Computed values

beta-nickel(II) oxalate / r2SCAN+U / field gradient Vzz (Ni) -7.41 ×10²¹ V/m² / field gradient's asymmetry (Ni) 0.62 / quadrupole coupling size (Ni) 29.0 MHz / highest NQR line (Ni) 15.4 MHz / field gradient Vzz (C) 3.92 ×10²¹ V/m² / field gradient's asymmetry (C) 0.36
Pmc21 AlGaN2(100) [wurtzite (11-20)] on F-43m GaAs(110) / r2SCAN+rVV10 / work of separation 1.11 J/m² / shortest distance across 1.93 Å / interface dipole -0.0705 eV
Ti₂Pt₃Cu₃ [R32, no. 155], Pd_Pt, 1 in every 12 substituted / vdW-DF2 (remark: doubtful: it includes the strain energy of another functional's geometry) / substitution energy 0.47 eV
ZrTe₃ (zirconium tritelluride) [P2₁/m, no. 11] / r2SCAN+rVV10 / density 6.67 g/cm³ / energy above competing phases -16 meV/atom / cohesive energy 4.20 eV/atom / states at Fermi level 0.30 per eV per atom; vs lab value: density 6970 kg/m³, or 6.97 g/cm³
Ti₄VFe₅ [P4/mmm, no. 123], (1 0 1) surface, 11.4 Å slab / r²SCAN (remark: doubtful) / surface energy 2.59 J/m2
MoPd₂Cu [P4/mmm, no. 123] / r²SCAN / reflectance (450 nm) 64 % / reflectance (550 nm) 62 % / reflectance (633 nm) 60 % / reflectance (650 nm) 60 %
TiPd₄Al₅ [P4/mmm, no. 123] / r²SCAN / wavelength (dip in reflectance) 420 nm / reflectance (dip in reflectance) 34 %
CaAuF6 [P-1] / r²SCAN / elastic constant (C11) 81.7 GPa / elastic constant (C12) 11.1 GPa / elastic constant (C13) 30.6 GPa / elastic constant (C22) 61.8 GPa / elastic constant (C23) 48.6 GPa / elastic constant (C33) 80.9 GPa
CaMgGe [P6̄2m, no. 189] / r2SCAN+SOC (remark: The undoped crystal's own electrons and holes change the coefficient by 10 μV/K or more up to 10¹⁸ per cm³ at 300 K, up to 10¹⁹ at 600 K and up to 10²⁰ at 900 K, and the second set's often at heavier doping and lower temperature too. Those values, of which some even have their sign reversed, hang on the gap, and on giving electrons and holes the same relaxation time. r2SCAN usually makes a gap too narrow. HSE06 gives these bands a gap of 0.24 eV) / undoped conductivity over relaxation time (300 K) 0.16 ×10¹⁸ per Ω m s / undoped conductivity over relaxation time (600 K) 0.87 ×10¹⁸ per Ω m s / undoped conductivity over relaxation time (900 K) 2.3 ×10¹⁸ per Ω m s
pyrite-type stannic oxide [Pa3̄, no. 205], free carriers (electrons) / HSE06+SOC / Seebeck coefficient at 300 K (doping 1e+18 per cm³) -284 μV/K / Seebeck coefficient at 300 K (doping 1e+19 per cm³) -114 μV/K / Seebeck coefficient at 300 K (doping 1e+20 per cm³) -29 μV/K
Tl3VS4 [I-43m] / r2SCAN+rVV10 / band centre from the valence band top (filled shells, S 3p) -1.58 eV
BaAgAs [P6₃/mmc, no. 194], arsenic 3d5/2 core state / HSE / binding energy from the valence band top 39.92 eV
CaCu2O4 [I41/a], Lu substituting for Ca, 1 in 4 / r²SCAN / lattice constant a 5.668 Å / lattice constant c 9.467 Å / mean distance from the doped site to its 8 nearest neighbours 2.344 Å / change in volume per atom -1.281 %
Mg3ZnIn [C2/m] / r²SCAN / mean Bader basin volume (Mg) 8.6 Å³ / mean Bader basin volume (Zn) 36.9 Å³ / mean Bader basin volume (In) 40.7 Å³
orthorhombic LaInO₃(001) with a zinc-blende ZnTe(110) overlayer / r2SCAN+rVV10 / work of separation 1.12 J/m² / shortest distance across 1.97 Å / interface dipole 1.12 eV
ZrCoBi [F4̄3m, no. 216], (1 1 1) surface, outermost layer Zr, subsurface Co, from the bulk band edges / HSE / surface ionization energy 3.94 eV
Li2In2SiSe6 [Cc], Cr on Li's site, site 4a at 0 0.1 0 / DD-RSH-CAM / transition level above valence band (+1/0) 2.52 eV / transition level below conduction band (+1/0) 0.48 eV
amorphous 76.2ZnO·10.5Ga₂O₃·13.3SnO₂ / r2SCAN+rVV10 (remark: a learned potential made the glass) / Cahill-Pohl minimum thermal conductivity at 300 K 0.97 W/(m K) / Cahill-Pohl minimum thermal conductivity at high temperature 1.1 W/(m K) / longitudinal speed of sound 5.22 km/s / transverse speed of sound 2.57 km/s
P₂Se₃ (diphosphorus triselenide) [P3̄m1, no. 164] / PBEsol+D3(BJ) (remark: doubtful: the gap is so narrow that the bands may be crossed or inverted) / calculated smallest direct gap 0.234 eV
Ta₅Ge₃ [I4/mcm, no. 140], (1 1 0) surface, outermost layer 2 Ge, subsurface 2 Ta and, on the other side, outermost layer 2 Ta, subsurface Ge / r²SCAN / mean surface energy 2.31 J/m² / mean tensile surface stress averaged over directions 3.9 N/m
Ti2HfRh3 [P4/mmm] / r2SCAN+SOC (remark: doubtful: it includes the strain energy of another functional's geometry) / energy of formation -0.83 eV/atom
film of cubic InSb(100) on PbFCl-type BaHBr(001) / r2SCAN+rVV10 with HSE06 band edges / valence offset (film less substrate) 2.21 eV / conduction offset (film less substrate) -1.78 eV
Ca3CuAu [C2/m] / r²SCAN / elastic constant (C44) 19.4 GPa / elastic constant (C55) 11.3 GPa / elastic constant (C66) 10.2 GPa / elastic constant (C15) -5.2 GPa / elastic constant (C25) -3.7 GPa / elastic constant (C35) -2.3 GPa
Cs₃SbS₄ (cesium tetrathioantimonate) [Pnma, no. 62], (1 2 0) surface / r2SCAN+rVV10 (remark: perhaps lowered by a distortion) / surface energy 0.29 J/m2